Ti₃O (P6₃22) / a learned potential, harmonic, on a structure that the potential relaxed and DFT didn't / MLIP-predicted lowest ω_opt(Γ) (< 0 if imaginary) 163 cm⁻¹ / MLIP highest zone-center phonon frequency without the non-analytical correction 556 cm⁻¹ / lowest cell-doubling zone-boundary phonon frequency (MLIP, imaginary modes shown as negative) 117 cm⁻¹ / frequency of the most unstable phonon mode with a machine-learned interatomic potential (negative, or 0 if all modes are stable) 0 cm⁻¹ / upper limit of the phonon spectrum predicted by an ML potential 556 cm⁻¹ / first moment of the normalised phonon DOS from a machine-learned potential 304 cm⁻¹
LiN (Pmmm) / a learned potential, harmonic, on a structure that the potential relaxed and DFT didn't / MLIP-predicted lowest ω_opt(Γ) (< 0 if imaginary) 252 cm⁻¹ / MLIP highest zone-center phonon frequency without the non-analytical correction 1537 cm⁻¹ / lowest cell-doubling zone-boundary phonon frequency (MLIP, imaginary modes shown as negative) -32 cm⁻¹ / frequency of the most unstable phonon mode with a machine-learned interatomic potential (negative, or 0 if all modes are stable) -32 cm⁻¹ / upper limit of the phonon spectrum predicted by an ML potential 1537 cm⁻¹
KGe₅P₇ (Pmc2₁) / a learned potential, harmonic, on a structure that the potential relaxed and DFT didn't / MLIP-predicted lowest ω_opt(Γ) (< 0 if imaginary) 49 cm⁻¹ / MLIP highest zone-center phonon frequency without the non-analytical correction 439 cm⁻¹ / lowest cell-doubling zone-boundary phonon frequency (MLIP, imaginary modes shown as negative) 10 cm⁻¹ / frequency of the most unstable phonon mode with a machine-learned interatomic potential (negative, or 0 if all modes are stable) 0 cm⁻¹ / upper limit of the phonon spectrum predicted by an ML potential 439 cm⁻¹ / first moment of the normalised phonon DOS from a machine-learned potential 239 cm⁻¹
Na₂CuAu₃ (R3̄m) / PET-OMAD, harmonic, on a structure that the potential relaxed and DFT didn't / MLIP-predicted lowest ω_opt(Γ) (< 0 if imaginary) 65 cm⁻¹ / MLIP highest zone-center phonon frequency without the non-analytical correction 228 cm⁻¹ / lowest cell-doubling zone-boundary phonon frequency (MLIP, imaginary modes shown as negative) 42 cm⁻¹ / frequency of the most unstable phonon mode with a machine-learned interatomic potential (negative, or 0 if all modes are stable) 0 cm⁻¹ / upper limit of the phonon spectrum predicted by an ML potential 228 cm⁻¹ / first moment of the normalised phonon DOS from a machine-learned potential 122 cm⁻¹
AgSb₅S₈ (P1̄) / a learned potential, harmonic, on a structure that the potential relaxed and DFT didn't / MLIP-predicted lowest ω_opt(Γ) (< 0 if imaginary) 19 cm⁻¹ / MLIP highest zone-center phonon frequency without the non-analytical correction 340 cm⁻¹ / lowest cell-doubling zone-boundary phonon frequency (MLIP, imaginary modes shown as negative) 9 cm⁻¹ / frequency of the most unstable phonon mode with a machine-learned interatomic potential (negative, or 0 if all modes are stable) 0 cm⁻¹ / upper limit of the phonon spectrum predicted by an ML potential 362 cm⁻¹ / first moment of the normalised phonon DOS from a machine-learned potential 168 cm⁻¹
Ba₂ZnSi₃ (P6̄m2) / PET-OMAD, harmonic (on a structure that the potential relaxed and DFT didn't) / MLIP-predicted lowest ω_opt(Γ) (< 0 if imaginary) -73 cm⁻¹ / MLIP highest zone-center phonon frequency without the non-analytical correction 358 cm⁻¹ / lowest cell-doubling zone-boundary phonon frequency (MLIP, imaginary modes shown as negative) -73 cm⁻¹ / frequency of the most unstable phonon mode with a machine-learned interatomic potential (negative, or 0 if all modes are stable) -73 cm⁻¹ / upper limit of the phonon spectrum predicted by an ML potential 358 cm⁻¹
Li₃Ge (Fm3̄m) / PET-MAD, harmonic, on a structure that the potential relaxed and DFT didn't / MLIP-predicted lowest ω_opt(Γ) (< 0 if imaginary) 224 cm⁻¹ / MLIP highest zone-center phonon frequency without the non-analytical correction 393 cm⁻¹ / lowest cell-doubling zone-boundary phonon frequency (MLIP, imaginary modes shown as negative) 93 cm⁻¹ / frequency of the most unstable phonon mode with a machine-learned interatomic potential (negative, or 0 if all modes are stable) 0 cm⁻¹ / upper limit of the phonon spectrum predicted by an ML potential 434 cm⁻¹ / first moment of the normalised phonon DOS from a machine-learned potential 267 cm⁻¹
Cs₂B₄O₇ (Fdd2) / a learned potential, harmonic, on a structure that the potential relaxed and DFT didn't / MLIP-predicted lowest ω_opt(Γ) (< 0 if imaginary) 26 cm⁻¹ / MLIP highest zone-center phonon frequency without the non-analytical correction 1478 cm⁻¹ / lowest cell-doubling zone-boundary phonon frequency (MLIP, imaginary modes shown as negative) 9 cm⁻¹ / frequency of the most unstable phonon mode with a machine-learned interatomic potential (negative, or 0 if all modes are stable) 0 cm⁻¹ / upper limit of the phonon spectrum predicted by an ML potential 1478 cm⁻¹ / first moment of the normalised phonon DOS from a machine-learned potential 595 cm⁻¹
Y₂ZrO₅ (C2/c) / a learned potential, harmonic, on a structure that the potential relaxed and DFT didn't / MLIP-predicted lowest ω_opt(Γ) (< 0 if imaginary) 84 cm⁻¹ / MLIP highest zone-center phonon frequency without the non-analytical correction 751 cm⁻¹ / lowest cell-doubling zone-boundary phonon frequency (MLIP, imaginary modes shown as negative) -70 cm⁻¹ / frequency of the most unstable phonon mode with a machine-learned interatomic potential (negative, or 0 if all modes are stable) -70 cm⁻¹ / upper limit of the phonon spectrum predicted by an ML potential 761 cm⁻¹
alpha-LiAlO2 (R-3m) / a learned potential, harmonic, on a structure that the potential relaxed and DFT didn't / MLIP-predicted lowest ω_opt(Γ) (< 0 if imaginary) 265 cm⁻¹ / MLIP highest zone-center phonon frequency without the non-analytical correction 742 cm⁻¹ / lowest cell-doubling zone-boundary phonon frequency (MLIP, imaginary modes shown as negative) 113 cm⁻¹ / frequency of the most unstable phonon mode with a machine-learned interatomic potential (negative, or 0 if all modes are stable) 0 cm⁻¹ / upper limit of the phonon spectrum predicted by an ML potential 889 cm⁻¹ / first moment of the normalised phonon DOS from a machine-learned potential 468 cm⁻¹
LiMgNiH₆ (F4̄3m), element: H / PET-MAD, harmonic (on a structure that the potential relaxed and DFT didn't) / MLIP-predicted lowest ω_opt(Γ) (< 0 if imaginary) 215 cm⁻¹ / MLIP highest zone-center phonon frequency without the non-analytical correction 1818 cm⁻¹ / lowest cell-doubling zone-boundary phonon frequency (MLIP, imaginary modes shown as negative) 128 cm⁻¹ / frequency of the most unstable phonon mode with a machine-learned interatomic potential (negative, or 0 if all modes are stable) 0 cm⁻¹ / upper limit of the phonon spectrum predicted by an ML potential 1818 cm⁻¹ / first moment of the normalised phonon DOS from a machine-learned potential 801 cm⁻¹
Ba₄HgGa (P4/mmm) / a learned potential, harmonic, on a structure that the potential relaxed and DFT didn't / MLIP-predicted lowest ω_opt(Γ) (< 0 if imaginary) 23 cm⁻¹ / MLIP highest zone-center phonon frequency without the non-analytical correction 108 cm⁻¹ / lowest cell-doubling zone-boundary phonon frequency (MLIP, imaginary modes shown as negative) 14 cm⁻¹ / frequency of the most unstable phonon mode with a machine-learned interatomic potential (negative, or 0 if all modes are stable) 0 cm⁻¹ / upper limit of the phonon spectrum predicted by an ML potential 115 cm⁻¹ / first moment of the normalised phonon DOS from a machine-learned potential 66 cm⁻¹
RbLaTiO₄ (P4/nmm) / a learned potential, harmonic, on a structure that the potential relaxed and DFT didn't / MLIP-predicted lowest ω_opt(Γ) (< 0 if imaginary) 58 cm⁻¹ / MLIP highest zone-center phonon frequency without the non-analytical correction 880 cm⁻¹ / lowest cell-doubling zone-boundary phonon frequency (MLIP, imaginary modes shown as negative) -15 cm⁻¹ / frequency of the most unstable phonon mode with a machine-learned interatomic potential (negative, or 0 if all modes are stable) -15 cm⁻¹ / upper limit of the phonon spectrum predicted by an ML potential 885 cm⁻¹
Na2ZnTe2 (Ibam) / PET-MAD, harmonic (on a structure that the potential relaxed and DFT didn't) / MLIP-predicted lowest ω_opt(Γ) (< 0 if imaginary) 57 cm⁻¹ / MLIP highest zone-center phonon frequency without the non-analytical correction 194 cm⁻¹ / lowest cell-doubling zone-boundary phonon frequency (MLIP, imaginary modes shown as negative) 24 cm⁻¹ / frequency of the most unstable phonon mode with a machine-learned interatomic potential (negative, or 0 if all modes are stable) 0 cm⁻¹ / upper limit of the phonon spectrum predicted by an ML potential 205 cm⁻¹ / first moment of the normalised phonon DOS from a machine-learned potential 110 cm⁻¹
CaTa₃H₆ (P4̄m2), element: H / PET-MAD, harmonic (on a structure that the potential relaxed and DFT didn't) / MLIP-predicted lowest ω_opt(Γ) (< 0 if imaginary) 69 cm⁻¹ / MLIP highest zone-center phonon frequency without the non-analytical correction 1399 cm⁻¹ / lowest cell-doubling zone-boundary phonon frequency (MLIP, imaginary modes shown as negative) 25 cm⁻¹ / frequency of the most unstable phonon mode with a machine-learned interatomic potential (negative, or 0 if all modes are stable) 0 cm⁻¹ / upper limit of the phonon spectrum predicted by an ML potential 1599 cm⁻¹ / first moment of the normalised phonon DOS from a machine-learned potential 815 cm⁻¹
K₂Nb₃Tc₃Te₆ (P6̄) / PET-MAD, harmonic, on a structure that the potential relaxed and DFT didn't / MLIP-predicted lowest ω_opt(Γ) (< 0 if imaginary) 35 cm⁻¹ / MLIP highest zone-center phonon frequency without the non-analytical correction 294 cm⁻¹ / lowest cell-doubling zone-boundary phonon frequency (MLIP, imaginary modes shown as negative) 18 cm⁻¹ / frequency of the most unstable phonon mode with a machine-learned interatomic potential (negative, or 0 if all modes are stable) 0 cm⁻¹ / upper limit of the phonon spectrum predicted by an ML potential 305 cm⁻¹ / first moment of the normalised phonon DOS from a machine-learned potential 128 cm⁻¹
Ba2Cu4O5Br2 (I4/m) / PET-OMat, harmonic (on a structure that the potential relaxed and DFT didn't) / MLIP-predicted lowest ω_opt(Γ) (< 0 if imaginary) 57 cm⁻¹ / MLIP highest zone-center phonon frequency without the non-analytical correction 538 cm⁻¹ / lowest cell-doubling zone-boundary phonon frequency (MLIP, imaginary modes shown as negative) 26 cm⁻¹ / frequency of the most unstable phonon mode with a machine-learned interatomic potential (negative, or 0 if all modes are stable) 0 cm⁻¹ / upper limit of the phonon spectrum predicted by an ML potential 566 cm⁻¹ / first moment of the normalised phonon DOS from a machine-learned potential 215 cm⁻¹